First-principles data

r2SCAN meta-GGA gives pyrochlore V2Lu2O7 [#227] a net moment of 2.00 μB/formula unit.